Q: What does r2SCAN meta-GGA give for chromium hydride (CrH) (space group P6₃/mmc, hexagonal)?
A: The volume of the conventional unit cell is 31.12 Å³ and the number of formula units Z is 2.

Q: What does DFT (PBE) give for lanthanum nickel zinc germanide (La₂Ni₄Zn₃Ge₃) (space group P6/mmm, hexagonal)?
A: The volume of the conventional unit cell (Z = 1) is 204.8 Å³ and the volume per atom is 17.07 Å³.

Q: What does PET-MAD-S 1.6 (machine-learned potential) give for BaTa₂Se₂S₄ (space group Cm, monoclinic)?
A: The volume of the conventional unit cell is 501.6 Å³ and the number of formula units Z is 2.

Task: estimate the DFT (PBE) result for intermetallic HfNi₆Al (space group P4/mmm, tetragonal).
Answer: volume of the conventional unit cell (Z = 1) 97.11 Å³